First-principles data

Measurements on GaAs0.75P0.25 (alloy, F-43m) find an electron mobility of 2500 cm²/(V s) (single crystal, film, 1.5e+17 carriers per cm³, 300 K, epitaxial, n-type, Se, Te or Sn doped). AMSET in r²SCAN gives ordered GaAs<sub>0.75</sub>P<sub>0.25</sub> (space group #215) a mobility of electrons at 300 K of 4633 cm²/(V s) and a mobility of holes at 300 K of 212 cm²/(V s).